Calculated properties

MgZnBe2Se4 in I-4 by PET-MAD-S 1.6+D3(BJ) (machine-learned potential) -> cell volume V 323.0 Å³, number of formula units Z 2
La2OSeF2 in R-3m by DFT (r2SCAN) -> cell volume V (hexagonal axes) 666.4 Å³, number of atoms in the cell 36
BaSrLu₂O₅ in Cmcm, orthorhombic by DFT (r2SCAN) -> cell volume V 559.8 Å³, number of atoms in the cell 36
β-LiAl in Fd-3m by DFT (LDA) -> cell volume V 245.2 Å³, number of atoms in the cell 16
TiPd₃Zn₂ in P4/mmm, tetragonal by SevenNet-l3i5 (machine-learned potential) -> cell volume V (Z = 1) 90.16 Å³
BaB₂O₃F₂ in Pnc2, orthorhombic by DFT-PBE -> cell volume V (16 atoms) 178.2 Å³
Y₂HfSiO₇ in Cm, monoclinic by MACE-MPA-0 (machine-learned potential) -> cell volume V 328.1 Å³, number of atoms in the cell 22, volume per atom 14.91 Å³
Ca₂₄Mg₇PtO₃₂ in C2/m, monoclinic by PBE0 -> cell volume V (Z = 2) 1640 Å³
AlSiCN in P3m1, trigonal by AM05 -> cell volume V 41.65 Å³, number of formula units Z 1
Mg₃GeO₅ in P2₁/m, monoclinic by DFT (r2SCAN) -> cell volume V (Z = 8) 742.3 Å³, volume per atom 10.31 Å³
Pr₂Re₃Si₅ in P4/mnc, tetragonal by DFT (r2SCAN) -> cell volume V 699.2 Å³, number of formula units Z 4, volume per atom 17.48 Å³
Cu₂CdSnSe₂Te₂ in Fmm2, orthorhombic by hybrid DFT (HSE06) -> cell volume V 883.6 Å³, number of atoms in the cell 32
GeSi₅C₆ in P-4m2, tetragonal by PET-OMat-S (machine-learned potential) -> cell volume V (12 atoms) 128.9 Å³
YZrB₄ in Pmmm, orthorhombic by PET-OMAD-S (machine-learned potential) -> cell volume V (6 atoms) 65.31 Å³, volume per atom 10.88 Å³
PbZrO3 in R-3c by DFT-PBEsol -> cell volume V (hexagonal axes, 30 atoms) 419.1 Å³
CrFe₂B₃ in Amm2, orthorhombic by DFT-PBEsol -> cell volume V (Z = 4) 190.9 Å³
Ba₂Pt₃ in Cmce, orthorhombic by r2SCAN+D3(BJ) -> cell volume V (Z = 4) 494.9 Å³
LaIrPtGeSi in P4/nmm, tetragonal by DFT (r2SCAN) -> cell volume V 183.8 Å³, number of atoms in the cell 10, volume per atom 18.38 Å³
Rb₂AgPdBr₆ in I4/mmm, tetragonal by HSEsol -> cell volume V 585.2 Å³, number of atoms in the cell 20
Zn₃InAl₆ in P1, triclinic by DFT-PBEsol -> cell volume V 166.7 Å³, number of formula units Z 1
MgCd₂HgSe₄ in Cm, monoclinic by MACE-MPA-0+D3(BJ) (machine-learned potential) -> cell volume V (16 atoms) 453.6 Å³, volume per atom 28.35 Å³
Ce2SiGe in Pmn21 by MACE-MPA-0 (machine-learned potential) -> cell volume V (8 atoms) 190.7 Å³, volume per atom 23.84 Å³
Ir₅Co₄ in I4/mmm, tetragonal by DFT (r2SCAN) (remark: not the ground state) -> cell volume V (Z = 2) 232.8 Å³, volume per atom 12.93 Å³
tetragonal zirconium dioxide by CHGNet 0.3.0 (machine-learned potential) -> cell volume V 70.26 Å³, number of formula units Z 2
Ta2Mo5 in R-3m by PET-OMat-S (machine-learned potential) -> cell volume V (hexagonal axes, Z = 3) 344.3 Å³
Ga₃P₂N in Cc, monoclinic by PBEsol+D3 -> cell volume V (Z = 4) 401.8 Å³, volume per atom 16.74 Å³
Zn₂ScAl₃O₈ in Cm, monoclinic by MACE-MPA-0 (machine-learned potential) -> cell volume V 296.1 Å³, number of atoms in the cell 28
Mg₄Te₃Se in P-43m, cubic by DFT-PBEsol -> cell volume V 251.5 Å³, number of formula units Z 1
Na₂SrBiF₈ in Pmmm, orthorhombic by DFT (r2SCAN) -> cell volume V 172.0 Å³, number of atoms in the cell 12
TlZnF₃ in Pm-3m, cubic by DFT (r2SCAN) -> cell volume V (Z = 1) 70.12 Å³
2H-copper indium oxide by DFT-PBE -> cell volume V 113.8 Å³, number of formula units Z 2
Ba₂RuNbO₆ in P4/mmm, tetragonal by MS2 -> cell volume V 134.7 Å³, number of formula units Z 1